DFT results

## triclinic IrSbTe₄ [P1]
r2SCAN+rVV10 results
mass density: 7.60 g/cm3
decomposition energy (negative if stable): 148 meV per atom
energy of cohesion: 3.50 eV/atom

## rhombohedral CaLa₃Rh₈ [R3m]
r2SCAN results
ε2^inter(3 eV): 17
ε2^inter(5 eV): 8.8

## monoclinic Cs₃Au₃Tl [C2/m]
r2SCAN results
N(EF) with SOC: 0.25 per eV per atom

## CaLaPtCu [F-43m]
r2SCAN results
intraband plasma frequency: 4.69 eV
root mean square (RMS) electron velocity on the Fermi surface: 5.44 ×10⁵ m/s
product of resistivity and mean free path: 12.6 ×10⁻¹⁶ Ω m²

## tetragonal ZrSn₂Ga [I4/mmm]
LDA results
lowest optical-branch frequency at the BZ center (negative for an imaginary mode): 79.90 cm-1

## monoclinic Rb₃Tl₂InCl₆ [C2/m]
r2SCAN+rVV10 results
Vzz at the Tl nucleus: 0.76 ×10²¹ V/m²
asymmetry parameter η of the Tl EFG tensor: 0.03
Vzz at the In nucleus: 0.28 ×10²¹ V/m²
asymmetry parameter η of the In EFG tensor: 0.07
magnitude of e²qQ/h at the In site: 5.26 MHz
In NQR frequency ν_NQR (highest line): 0.876 MHz

## tetragonal Rh₄IrPd [P4/mmm]
r2SCAN results
bulk elastic modulus: 276 GPa

## rhombohedral Zr₂Ru₃Ni [R3̄m]
PBEsol results
formation energy per atom: -0.38 eV/atom

## monoclinic Y₄GaSeS₂ [P2/m]
r2SCAN results
number of 4d electrons per yttrium atom in filled states: 2.1
number of 4s electrons per gallium atom in filled states: 1.2
centroid of the occupied Ga 4s PDOS (EF = 0): -6.20 eV
number of 4p electrons per gallium atom in filled states: 2.5
centroid of the occupied Ga 4p PDOS (EF = 0): -1.32 eV
number of 4p electrons per selenium atom in filled states: 4.6

## BaRh5Si3 [Cmcm]
r2SCAN results
real permittivity ε′ at 633 nm: -1.6
imaginary part of the dielectric function at 633 nm: 20

## Ag4CuAu3Bi4 [I-42m]
r2SCAN results
electronic density of states near the Fermi level (within about 0.4 eV): 0.312 states/eV per atom

## orthorhombic Mn₂Pd₇Au₃ [Fmmm]
r2SCAN results
formation energy per atom: -0.29 eV/atom

## orthorhombic Cu₄ZnSi [Cmcm]
r2SCAN results
Vzz at the Zn nucleus: -5.56 ×10²¹ V/m²
asymmetry parameter η of the Zn EFG tensor: 0.70
magnitude of e²qQ/h at the Zn site: 16.4 MHz
Zn NQR frequency ν_NQR (highest line): 4.56 MHz
Vzz at the Si nucleus: 2.15 ×10²¹ V/m²
asymmetry parameter η of the Si EFG tensor: 0.66

## tetragonal HfCuSi₂ [P4/nmm], under biaxial strain of -2.4% in the (001) plane
PBEsol results
volume per atom: 14.4 Å³/atom

## monoclinic RuO₂ [C2/m], (100) face, 13.8-Å-thick slab
vdW-DF-cx results
remark: doubtful: it includes the strain energy of another functional's geometry
surface energy γ: 1.40 J/m^2

## orthorhombic Ba₂Ga₅Ge₃ [Ibam]
r2SCAN results
number of 4s electrons per germanium atom in filled states: 1.4
centroid of the occupied Ge 4s PDOS (EF = 0): -8.64 eV
number of 4p electrons per germanium atom in filled states: 2.9
centroid of the occupied Ge 4p PDOS (EF = 0): -3.33 eV

## monoclinic La₃Cu₈Ga₃ [C2/m]
r2SCAN results
formation energy per atom: -0.31 eV/atom

## tetragonal Ti₂VB₂ [P4/mbm]
r2SCAN results
shear modulus of elasticity: 161 GPa
Young's modulus (Y): 378 GPa
Poisson ratio: 0.18
mass density: 4.96 g/cm3
bulk modulus: 195 GPa
A^U: 0.11

## tetragonal La₂MgIn₈ [P4/mmm], (100) face, top layer 5 In, then La₂MgIn₃ and, on the other side, top layer La₂MgIn₃, then 5 In
r2SCAN results
mean E_surf: 0.73 J/m^2
mean direction-averaged surface stress (tensile positive): 1.3 N/m

## Sr3In(BO3)3 [R-3]
r2SCAN results
Sr-projected mean phonon frequency: 136 cm-1
In-projected mean phonon frequency: 175 cm-1
B-projected mean phonon frequency: 900 cm-1
O-projected mean phonon frequency: 467 cm-1

## Al3BP4 [P-4m2]
PBEsol results
remark: without LO-TO splitting
ω_max(Γ): 627 cm-1

## monoclinic ordered AgInS₁.₅Se₀.₅ [C2]
r2SCAN results
average electron effective mass: 0.11 m0

## Bi2OSe2 [P4/nmm], (102) surface, ending in Se over Se and O
r2SCAN+rVV10 results
surface energy γ: 0.66 J/m^2

## Suzuki phase Na₆CdCl₈, Cd-site In
r2SCAN with HSE06 band edges results
remark: further charges may be stable
0–0 transition energy for hole capture starting from charge state -1: 3.78 eV
E_rel (h⁺ capture at q = -1): 1.38 eV
mean phonon energy ħω for hole capture at q = -1: 20 meV
lower limit on the Huang–Rhys factor for hole capture by a center of charge -1: 69.1
classical barrier for nonradiative hole capture in charge state -1: 1.05 eV
PL band maximum ħω_max for radiative capture of a VBM hole in charge state -1: 2.40 eV